band alignment in G0W0 (on r²SCAN's bands) run on Cd3Li2O4 (R-3m), (10-17) slab, against: water finished: G0W0 driving force for photocatalytic hydrogen evolution at pH 7 = 0.39 eV, depth of the G₀W₀ valence band maximum below the water oxidation level at pH 7 = 0.45 eV, limiting overpotential available for photocatalytic splitting of neutral water from G_0W_0 band edges = 0.39 eV